r²SCAN gives rhombohedral In2La4Zn in R-3m, rhombohedral a resistivity × MFP, worst axis of 66.1 ×10⁻¹⁶ Ω m².

r²SCAN gives monoclinic As2Rh3Sr in C2/m, monoclinic a resistivity × MFP, worst axis of 71.7 ×10⁻¹⁶ Ω m².

r²SCAN gives tetragonal Ir2Ta5Ti in P-4m2, tetragonal a resistivity × MFP, worst axis of 16.5 ×10⁻¹⁶ Ω m².

r²SCAN gives monoclinic GeRuSiY2 in C2/m, monoclinic a resistivity × MFP, worst axis of 53.1 ×10⁻¹⁶ Ω m² and a degree of spin polarization of the current of 26 %.